| compound | space group | functional | result |
|---|---|---|---|
| CdInSbS | R3m | r²SCAN+rVV10 | volume of the unit cell (hexagonal axes) 359.8 Å³; number of atoms in the cell 12 |
| lithium zinc germanide (Li2ZnGe) | F-43m | r²SCAN+rVV10 | volume of the unit cell (16 atoms) 224.3 Å³; volume per atom 14.02 Å³ |
| Mg-Ag-Zn compound Mg5Ag4Zn | P4/mmm | PET-OMat-S (machine-learned potential) | cell volume V 183.9 Å³; number of atoms in the cell 10 |
| Ti5ON4 | Immm | r2SCAN | unit cell volume (20 atoms) 190.6 Å³ |
| Pd-Pt compound Pd7Pt | Fm-3m | PBE | unit cell volume (Z = 4) 491.8 Å³ |
| Au-Al compound AuAl | Pnma | r2SCAN | unit cell volume 138.1 Å³; number of atoms in the cell 8 |
| Sr6Sb2AsSe | P2_1/c | r²SCAN+rVV10 | unit cell volume 734.6 Å³; number of atoms in the cell 20 |
| calcium zirconium oxide | I4/mcm | PBEsol | volume of the unit cell (20 atoms) 260.0 Å³; volume per atom 13.00 Å³ |
| manganese palladium germanide (Mn9Pd10Ge8) | R3 | r2SCAN | unit cell volume (hexagonal axes, 81 atoms) 1223 Å³ |
| Sr2Pd3PtIn4 | P-4m2 | r2SCAN | unit cell volume (Z = 1) 235.1 Å³ |
| cesium silver mercury chloride (CsAgHg2Cl6) | C2/c | r²SCAN+rVV10 | cell volume 1197 Å³; number of formula units Z 4; volume per atom 29.93 Å³ |
| PdNiTe4 | P2/m | HSE06+D3(BJ) | unit cell volume 131.4 Å³; number of atoms in the cell 6 |
| scandium thallium boride (Sc3TlB) | Pm-3m | PBEsol | unit cell volume (5 atoms) 99.40 Å³ |
| Sc5Te4Se4 | P2/m | r²SCAN+rVV10 | cell volume V (13 atoms) 353.7 Å³ |
| Ca4N2BrI | R-3m | B3LYP+SOC | volume of the unit cell (hexagonal axes) 535.2 Å³; number of atoms in the cell 24 |
| PdSeS | P2_13 | r2SCAN | unit cell volume 225.3 Å³; number of formula units Z 4 |
| sodium lanthanum hafnium oxide (NaLaHf2O6) | P4/mmm | r2SCAN | unit cell volume 135.2 Å³; number of formula units Z 1 |
| Sc3AlO6 | R3 | MACE-MPA-0 (machine-learned potential) | conventional cell volume (hexagonal axes) 331.8 Å³; number of formula units Z 3 |
| yttrium scandium gallium nitride (YSc4GaN6) | Cm | PET-OMat-S (machine-learned potential) | cell volume V 286.0 Å³; number of atoms in the cell 24 |
| Hg2CdSeTe2 | Cm | LDA | volume of the conventional unit cell (Z = 2) 381.1 Å³; volume per atom 31.75 Å³ |
| hafnium gallium carbide (Hf3Ga3C) | Fd-3m | r2SCAN | volume of the conventional unit cell 1809 Å³; number of atoms in the cell 112; volume per atom 16.15 Å³ |
| V2TaSn | Cmcm | HSE06 | unit cell volume 257.5 Å³; number of atoms in the cell 16 |
| CCdTS | C2 | PET-MAD-S 1.6 (machine-learned potential) | cell volume (Z = 2) 339.4 Å³; volume per atom 21.22 Å³ |
| thorium nitride (Th2N) | P-3m1 | r2SCAN | volume of the conventional unit cell 404.3 Å³; number of atoms in the cell 18 |